DFT results

When CaCu2GaAl (space group I-4m2, No. 119) is calculated with r²SCAN+SOC, the unit cell volume (10 atoms) is 175.3 Å³ and the volume per atom is 17.53 Å³.
We ran r2SCAN on SrGe(BO3)2 (space group R-3, No. 148) and found that its unit cell volume (hexagonal axes, Z = 3) is 325.5 Å³.
We ran r2SCAN on Ti4RuPt (space group P4/mmm, No. 123) and found that its cell volume (6 atoms) is 93.09 Å³.
We ran r2SCAN on V2RhC (space group P6_3/mmc, No. 194) and found that its unit cell volume is 90.88 Å³ and its number of formula units Z is 2.
When InS (space group R-3m) is calculated with r²SCAN+D3(BJ), the unit cell volume (hexagonal axes, 12 atoms) is 318.1 Å³.
We ran HSEsol on NaMgZnBeScSe5 (space group Pm, No. 6) and found that its unit-cell volume (40 atoms) is 838.8 Å³ and its volume per atom is 20.97 Å³.
When CeMgPd (space group P-62m, No. 189) is calculated with r2SCAN, the conventional cell volume is 209.6 Å³ and the number of formula units Z is 3.
We ran r²SCAN+rVV10 on C3H14N2O11S2U (space group P2/c, No. 13) and found that its unit cell volume is 611.2 Å³ and its number of atoms in the cell is 66.
We ran r²SCAN-L on AgAl (space group P2_13, No. 198) and found that its volume of the unit cell is 134.5 Å³ and its number of atoms in the cell is 8.
When TmIrGe (space group Pnma) is calculated with r2SCAN, the unit cell volume is 216.1 Å³ and the number of formula units Z is 4.
We ran AM05 on β-magnesium molybdate (space group C2/m, No. 12) and found that its unit cell volume is 653.3 Å³ and its number of formula units Z is 8.
We ran vdW-DF on CuHg2InTe4 (space group Cm, No. 8) and found that its volume of the unit cell (16 atoms) is 583.6 Å³ and its volume per atom is 36.47 Å³.